PBEsol+DMFT at 600 K with a fixed double counting gives orthorhombic Mg₆Co₅Zn [Imma, orthorhombic] (double counting: fixed, bands: pbesol, kelvin: 600) a magnetic ions' share of the states at the poorer edge of the gap by DMFT, taken as 0 if there is no gap or a wide band sets it of 0.00 %. DFT-r2SCAN gives CaBiRhO6 [P-31c] an electrons per atom (filled shells, Bi 6s) of 1.1, a band centre from the Fermi level (filled shells, Bi 6s) of -9.13 eV, an electrons per atom (filled shells, Bi 6p) of 1.1, a band centre from the Fermi level (filled shells, Bi 6p) of -4.58 eV, an electrons per atom (filled shells, Rh 4d) of 6.6 and a band centre from the Fermi level (filled shells, Rh 4d) of -4.30 eV. r2SCAN+rVV10 predicts that orthorhombic BaAgPuTe₃ [Cmcm, orthorhombic] has a net magnetic moment of 0.83 μB/atom. r2SCAN+rVV10 and r2SCAN gives monoclinic Ag₂CdSiTe₃Se [Cm, monoclinic] (remark: signs depend on the cell's orientation) a piezoelectric strain coefficient (d31) of -2.8 pC/N, a piezoelectric strain coefficient (d32) of 3.1 pC/N, a piezoelectric strain coefficient (d33) of -0.9 pC/N and a piezoelectric strain coefficient (d35) of 0.6 pC/N. DFT-r2SCAN gives orthorhombic Ba₃ZnSi₃ [Imm2, orthorhombic] an interband ε2 (3 eV) of 12 and an interband ε2 (5 eV) of 7.4. r2SCAN+rVV10 gives triclinic Pr₅C₂Br₈ [P1̄, triclinic] a mean Bader charge (Pr) of 1.75 e, a mean Bader charge (C) of -1.42 e and a mean Bader charge (Br) of -0.74 e. r2SCAN+U predicts that KLuFeO3 [Cmcm] has a volume of 16.5 Å³/atom. PET-OMat-S (machine-learned potential) gives IrRh5Co4 [Cmmm] (remark: not the ground state) a formation energy of 0.05 eV/atom. r2SCAN+rVV10 predicts that the tetragonal MgGa₂GeN₄ (103) surface [I4̄2m, tetragonal] has a surface energy of 2.54 J/m2. DFT-r2SCAN gives AgCuSe [C2/m] an interband ε2 (0.5 eV) of 0.87, an interband ε2 (0.75 eV) of 1.1, an interband ε2 (1 eV) of 6.2, an interband ε2 (1.25 eV) of 7.7, an interband ε2 (1.5 eV) of 8.1 and an interband ε2 (2 eV) of 5.1. DFT-r2SCAN predicts that parsonsite (Pb₂UO₂(PO₄)₂) (at T = 300 K) has a lattice thermal conductivity (a) of 1.2 W/(m K), a lattice thermal conductivity (b) of 0.93 W/(m K) and a lattice thermal conductivity (c) of 0.91 W/(m K). DFT-r2SCAN gives orthorhombic HfAsTe [Immm, orthorhombic] a states at Fermi level with spin-orbit coupling of 0.11 per eV per atom. DFT-r2SCAN predicts that monoclinic Sr₂Ir₂Si₂B [C2/m, monoclinic] has an elastic constant (C46) of -0.3 GPa. PBEsol+DMFT gives hexagonal Sc₃PtRh₂Ga₃ [P6̄2m, hexagonal] a computed band gap of 0.00 eV. r2SCAN+rVV10 gives rhombohedral TaNS [R3̄m, rhombohedral] a mean electron effective mass of 0.50 m_e. DFT-r2SCAN predicts that orthorhombic ScGe [Cmcm, orthorhombic] has a net magnetic moment of 0.00 μB/atom.